{"compound": "Zr3InC", "space_group": "No. 221", "method": "HSE06", "lowest ω_opt(Γ) (< 0 if imaginary) [cm-1]": 133.3}
{"compound": "HfTi2C3", "space_group": "No. 156", "method": "r2SCAN", "average volume per atom [Å^3/atom]": 13.0}